- Ni<sub>4</sub>SrO<sub>8</sub> (#166): harmonic phonons in HSE06 (with PBEsol+U's Born charges) average phonon frequency (HSE06) 430 cm-1, E<sub>ZPE</sub> from HSE06 phonons 80.0 meV/atom, wavenumber of the softest cell-doubling phonon with the HSE06 hybrid functional (negative when imaginary) 46 cm-1, phonon ω<sub>max</sub> (HSE06) 699 cm-1, HSE06 mean force constant of O 260 N/m, O-projected mean phonon frequency ⟨ω⟩ from HSE06 509 cm-1